DFT results

| Formula | Symmetry | Method | Remark | Result |
|---|---|---|---|---|
| YGeTaO6 | P-31m | SevenNet-l3i5 (machine-learned potential) | - | energy of formation -2.66 eV per atom |
| SnHfY | P4/nmm | r²SCAN | the magnetic order is undecided | net moment 0.02 μB per atom |